Simulation summary

Within r²SCAN, a random alloy of Mn0.25Ti0.75B [Pnma] is found to have a formation energy from the elements of -0.76 eV atom⁻¹.
Within r²SCAN, triclinic VNbMnO$_6$ [#1] (lattice fixed to that of CuNbVO$_6$) is found to have a magnetization M of 0.56 Bohr magnetons per atom.
Sc2Mg3Al2 [Cmmm] was studied in r²SCAN, where its ε$_2$^inter(0.5 eV) equals 56, its ε$_2$^inter(0.75 eV) equals 60, its ε$_2$^inter(1 eV) equals 60, its ε$_2$^inter(1.25 eV) equals 60, its ε$_2$^inter(1.5 eV) equals 34 and its ε$_2$^inter(2 eV) equals 21.
Within HSE06, a configurationally random alloy of CuIn$_{0.625}$Al$_{0.375}$Se$_2$ [#122] is found to have a calculated fundamental gap including spin–orbit effects of 1.19 eV and a calculated band-gap bowing of 0.44 eV.
monoclinic GaIr$_2$Ca$_8$ [#12] was studied in r²SCAN, where its ε$_2$^inter(3 eV) equals 7.0 and its ε$_2$^inter(5 eV) equals 4.2.
rhombohedral Pr$_3$Sr$_2$As$_4$Br [#166] was studied in HSE06 (remark: 4f levels left out), where its calculated bandgap equals 0.18 eV.
the monoclinic Rh$_2$Y$_5$O$_{12}$(11$\bar{2}$) surface [#12] (O termination above RhO$_4$) was studied in r²SCAN, where its E$_{vac}$ − E$_F$ equals 5.18 eV.
Pd5Au4Ag2 [P-1] was studied in LDA, where its density of electronic states g(E) within roughly 0.4 eV on either side of the Fermi level equals 0.679 states/eV per atom.
Within r²SCAN, RaBa2PbTe4 [Cmmm] is found to have a magnetization M of 0.00 Bohr magnetons per atom.
tetragonal CoFe$_2$Si [#99] was studied in r²SCAN (remark: metallic, and in good metals electrons carry most of the heat), where its bulk/shear modulus ratio equals 1.87, its longitudinal speed of sound equals 6.96 km s⁻¹, its transverse acoustic velocity equals 3.89 km s⁻¹, its average sound speed v$_{avg}$ equals 4.33 km s⁻¹, its θ$_{Debye}$ equals 581 K and its lower limit of lattice thermal conductivity equals 1.7 W m-1 K-1.
Within r²SCAN, monoclinic Sn$_3$Co [#11] is found to have a ρλ product along the least favorable axis of 33.3 ×10⁻¹⁶ Ω m² and a current spin polarisation P of 85 %.
orthorhombic Zn$_2$AsO$_5$H [#58] was studied in r²SCAN shifted to the HSE06 gap, where its long-wavelength index of refraction equals 1.72, its high-frequency dielectric constant equals 2.96, its refractive index at 589 nm equals 1.74, its static electronic birefringence equals 0.022, its birefringence value (Δn) at λ = 589 nm equals 0.025 and its Abbe value equals 47. When it is measured, the refractive index is 1.742 (adamite, at 589 nm, biaxial crystal) and the size of the birefringence is 0.049 (adamite, at 589 nm).
a ZnGa$_2$O$_4$(100)/cubic SrZrO$_3$(100) heterostructure was studied in r²SCAN+rVV10 with HSE06 band edges, where its hole barrier from ZnGa$_2$O$_4$ into SrZrO$_3$ equals -1.69 eV and its electron barrier from SrZrO$_3$ into ZnGa$_2$O$_4$ equals -2.12 eV.
monoclinic CuNiSb$_4$ [#14] was studied in r²SCAN, where its 3d-projected electron count per Ni site in the occupied bands equals 8.9, its DOS-weighted average of E − E$_F$ over occupied Ni 3d states equals -2.39 eV, its 3d-projected electron count per Cu site in the occupied bands equals 9.7, its DOS-weighted average of E − E$_F$ over occupied Cu 3d states equals -3.73 eV, its 5s-projected electron count per Sb site in the occupied bands equals 1.8 and its DOS-weighted average of E − E$_F$ over occupied Sb 5s states equals -9.30 eV.
Ti5Nb5Sb6 [Amm2] was studied in r²SCAN, where its bare plasma frequency ω$_{pl}$ equals 1.71 eV, its root mean square (RMS) electron velocity on the Fermi surface equals 1.88 ×10⁵ m/s, its product of resistivity and mean free path equals 33.3 ×10⁻¹⁶ Ω m², its lowest plasma frequency ω$_p$ equals 1.66 eV, its largest intraband plasma frequency equals 1.78 eV and its ρ × λ (best axis) equals 32.0 ×10⁻¹⁶ Ω m².
tetragonal AuRh$_2$Ti [#123] was studied in r²SCAN, where its volume equals 14.8 Å³ per atom.
AuGeAs2 [C2/m] (+0.75% biaxial strain in the (010) plane) was studied in PBEsol, where its density of electronic states g(E) within roughly 0.2 eV on either side of the Fermi level equals 0.345 states/eV per atom, its mean carrier speed at the Fermi energy equals 8.952 10⁵ m/s, its energy difference ΔE with respect to the unstrained lattice equals 0.963 meV/atom and its direction-averaged in-plane stress σ$_{ip}$ (positive for tension) equals 0.965 GPa.
RbAmO2(CO3) [P63/mmc] was studied in r²SCAN, where its magnetization M equals 0.00 Bohr magnetons per atom.
hexagonal NH$_6$InP$_2$O$_6$ [#186] was studied in r²SCAN and r²SCAN+rVV10, where its maximum electronic contribution to the Pockels coefficient equals 0.16 pm/V.
the orthorhombic AlGaInSb$_3$(010) surface [#44] (AlGaInSb3 termination above AlGaInSb3) was studied in r²SCAN+rVV10, where its scalar surface stress ½ Tr f (positive if tensile) equals 0.5 N/m.
Within r²SCAN, HgZn3S4 [Amm2] is found to have a wavenumber of the lowest-lying optical phonon at the Brillouin zone centre (negative if imaginary) of 29.24 1/cm, an isotropic average of the lattice thermal conductivity tensor at 300 K of 3.372 W m-1 K-1 and a Tr(κ$_L$)/3 at 300 K with zero isotopic mass variance of 3.462 W m-1 K-1.
Sr2Pd3PtAs4 [P-4m2] was studied in r²SCAN, where its minimum palladium–arsenic bond distance d$_{min}$ equals 2.51 angstrom, its minimum platinum–arsenic bond distance d$_{min}$ equals 2.58 angstrom and its minimum strontium–arsenic bond distance d$_{min}$ equals 3.34 angstrom.
CrRuO5 [C2/c] was studied in HSE06+D3, where its calculated bandgap equals 1.18 eV.
tetragonal BaIrGeBi [#129] was studied in r²SCAN+rVV10, where its 5p-projected electron count per Ba site in the occupied bands equals 6.0, its DOS-weighted average of E − E$_F$ over occupied Ba 5p states equals -13.80 eV, its 5d-projected electron count per Ir site in the occupied bands equals 8.2, its DOS-weighted average of E − E$_F$ over occupied Ir 5d states equals -3.04 eV, its 4s-projected electron count per Ge site in the occupied bands equals 1.6 and its DOS-weighted average of E − E$_F$ over occupied Ge 4s states equals -8.89 eV.
rhombohedral Ga$_4$Pd$_3$Ni [#146] was studied in r²SCAN, where its lightness in the CIE L*a*b* color space equals 81, its a* coordinate in CIELAB color space equals -1, its color parameter b* equals 6 and its CIELAB chroma C* equals 6.
monoclinic Na$_2$NbO$_6$As [#15] was studied in r²SCANh (remark: without LO-TO splitting), where its ω$_{max}$(Γ) equals 947 1/cm.
Within r²SCAN, Sc8PdZn2 [C2/m] is found to have a volume of 21.2 Å³ per atom.
the rhombohedral BiIn$_5$(0001) surface [#155] (half a layer of In termination above 3 In) was studied in r²SCAN, where its E$_{vac}$ − E$_F$ equals 3.95 eV.
Pt7Ge [Fm-3m] (-1% uniaxial strain along [110]) was studied in PET-OMat-S (machine-learned potential), where its energy difference ΔE with respect to the unstrained lattice equals 0.564 meV/atom and its uniaxial tensile stress (negative in compression) equals -1.262 GPa.
Within WC, orthorhombic ScAsO$_4$ [#65] is found to have a volume of 10.6 Å³ per atom.
Within r²SCAN, tetragonal CoFeCaP$_2$ [#119] is found to have a shear modulus G of 63.0 GPa, an E of 153 GPa, a Poisson coefficient of 0.22, a crystal density of 4.86 g/cc, an incompressibility K of 68.3 GPa and an A$_U$ of 2.6.
tetragonal Pt$_4$Pd$_4$Ir [#139] was studied in r²SCAN, where its Curie temperature equals 366 K, its T$_{MF}$ equals 464 K, its T$_{CW}$ equals 418 K and its total magnon bandwidth W$_{mag}$ equals 815 meV.